Compound & Space group & Functional & Result \\
\hline
Ti6FeCo & C2/m & MACE-MPA-0 (machine-learned potential) & cell volume 236.4 Å³; number of formula units Z 2 \\
ScCuIn & #194 & SCAN+rVV10 & cell volume (6 atoms) 109.8 Å³ \\
cubic UN & - & r2SCAN0 & cell volume 122.5 Å³; number of atoms in the cell 8 \\
Al3GaN2P2 & P3m1 & DFT-PBEsol & cell volume 121.5 Å³; number of formula units Z 1 \\
InAl3AsSb3 & Pm & DFT-HSE06 & cell volume 231.9 Å³; number of formula units Z 1 \\
Os2HfSn & Fm-3m & r2SCAN+rVV10 & cell volume 265.0 Å³; number of formula units Z 4; volume per atom 16.56 Å³ \\
CsBaMgF₅ & #129 & r2SCAN+rVV10 & cell volume 255.4 Å³; number of atoms in the cell 16; volume per atom 15.96 Å³ \\
V₂RuB₂ & #65 & DFT-r2SCAN & cell volume 99.20 Å³; number of formula units Z 2 \\